PrCd3P3 (P63/mmc) (at 300 K) was studied in r²SCAN, where its κph ∥ a equals 3.1 W/(m K), its κph ∥ b equals 3.1 W/(m K) and its phonon thermal conductivity parallel to c equals 0.94 W/(m K).
Within r²SCAN, RbEu₃F₁₀ (Fm-3m, no. 225) (300 K) is found to have a lattice contribution to the thermal conductivity of 2.1 W/(m K), a phonon thermal conductivity of the isotopically pure crystal of 2.1 W/(m K), a lattice thermal conductivity including grain-boundary scattering (100 nm grains) of 1.7 W/(m K), a phonon thermal diffusivity Dph of 0.85 mm²/s, an isochoric heat capacity per unit volume of 2.50 MJ/(m³ K) and a heat-capacity-weighted relative anharmonic linewidth (% of phonon frequency) of 4.0.
AgInW₂O₈ (C2/c, no. 15) (600 K) was studied in r²SCAN, where its lattice contribution to the thermal conductivity equals 2.2 W/(m K), its phonon thermal conductivity of the isotopically pure crystal equals 2.2 W/(m K), its lattice thermal conductivity including grain-boundary scattering (100 nm grains) equals 1.9 W/(m K), its phonon thermal diffusivity Dph equals 0.71 mm²/s, its isochoric heat capacity per unit volume equals 3.05 MJ/(m³ K) and its heat-capacity-weighted relative anharmonic linewidth (% of phonon frequency) equals 4.4.
CaMg₂Sb₂ (P-3m1, no. 164) (600 K) was studied in r²SCAN+rVV10, where its lattice contribution to the thermal conductivity equals 2.8 W/(m K), its phonon thermal conductivity of the isotopically pure crystal equals 2.8 W/(m K), its lattice thermal conductivity including grain-boundary scattering (100 nm grains) equals 2.0 W/(m K), its phonon thermal diffusivity Dph equals 1.9 mm²/s, its isochoric heat capacity per unit volume equals 1.45 MJ/(m³ K) and its heat-capacity-weighted relative anharmonic linewidth (% of phonon frequency) equals 3.3.
Within r²SCAN, Hf₂N₂Se (P6₃/mmc, no. 194) (300 K) is found to have a lattice contribution to the thermal conductivity of 17 W/(m K), a phonon thermal conductivity of the isotopically pure crystal of 19 W/(m K), a lattice thermal conductivity including grain-boundary scattering (100 nm grains) of 11 W/(m K), a phonon thermal diffusivity Dph of 7.6 mm²/s, an isochoric heat capacity per unit volume of 2.23 MJ/(m³ K) and a heat-capacity-weighted relative anharmonic linewidth (% of phonon frequency) of 0.62.
ZnO (R3m, no. 160) (300 K) was studied in r²SCAN, where its κph ∥ a equals 41 W/(m K), its κph ∥ b equals 41 W/(m K) and its phonon thermal conductivity parallel to c equals 41 W/(m K). In the lab, ZnO (P63mc) shows a thermal conductivity of 54 W/(m K) (single crystal, along c, 300 K). In the lab, ZnO (wurtzite, P63mc) shows a thermal conductivity of 60 W/(m K) (in the basal plane).
DyCrO₃ (Pnma, no. 62) (300 K) was studied in r²SCAN+U, where its lattice contribution to the thermal conductivity equals 9.5 W/(m K), its phonon thermal conductivity of the isotopically pure crystal equals 9.5 W/(m K), its lattice thermal conductivity including grain-boundary scattering (100 nm grains) equals 5.1 W/(m K), its phonon thermal diffusivity Dph equals 3.3 mm²/s, its isochoric heat capacity per unit volume equals 2.89 MJ/(m³ K) and its heat-capacity-weighted relative anharmonic linewidth (% of phonon frequency) equals 1.4.
InPO₄ (Pnma, no. 62) (300 K) was studied in r²SCAN, where its κph ∥ a equals 4.6 W/(m K), its κph ∥ b equals 4.1 W/(m K) and its phonon thermal conductivity parallel to c equals 3.9 W/(m K).
K₃Gd(PO₄)₂ (P2₁/m, no. 11) (300 K) was studied in r²SCAN, where its lattice contribution to the thermal conductivity equals 1.2 W/(m K), its phonon thermal conductivity of the isotopically pure crystal equals 1.2 W/(m K), its lattice thermal conductivity including grain-boundary scattering (100 nm grains) equals 1.1 W/(m K), its phonon thermal diffusivity Dph equals 0.56 mm²/s, its isochoric heat capacity per unit volume equals 2.14 MJ/(m³ K) and its heat-capacity-weighted relative anharmonic linewidth (% of phonon frequency) equals 3.9.
LaMg₂VN₄ (Pmn2₁, no. 31) (600 K) was studied in r²SCAN, where its lattice contribution to the thermal conductivity equals 3.6 W/(m K), its phonon thermal conductivity of the isotopically pure crystal equals 3.7 W/(m K), its lattice thermal conductivity including grain-boundary scattering (100 nm grains) equals 2.8 W/(m K), its phonon thermal diffusivity Dph equals 1.3 mm²/s, its isochoric heat capacity per unit volume equals 2.70 MJ/(m³ K) and its heat-capacity-weighted relative anharmonic linewidth (% of phonon frequency) equals 2.9.
Within r²SCAN+rVV10, ScSbSe₃ (P2₁/m, no. 11) (600 K) is found to have a lattice contribution to the thermal conductivity of 2.0 W/(m K), a phonon thermal conductivity of the isotopically pure crystal of 2.0 W/(m K), a lattice thermal conductivity including grain-boundary scattering (100 nm grains) of 1.4 W/(m K), a phonon thermal diffusivity Dph of 1.3 mm²/s, an isochoric heat capacity per unit volume of 1.56 MJ/(m³ K) and a heat-capacity-weighted relative anharmonic linewidth (% of phonon frequency) of 3.4.
Nd₂Be₂SiO₇ (P-42₁m, no. 113) (600 K) was studied in r²SCAN, where its lattice contribution to the thermal conductivity equals 4.4 W/(m K), its phonon thermal conductivity of the isotopically pure crystal equals 4.4 W/(m K), its lattice thermal conductivity including grain-boundary scattering (100 nm grains) equals 3.2 W/(m K), its phonon thermal diffusivity Dph equals 1.4 mm²/s, its isochoric heat capacity per unit volume equals 3.22 MJ/(m³ K) and its heat-capacity-weighted relative anharmonic linewidth (% of phonon frequency) equals 3.6.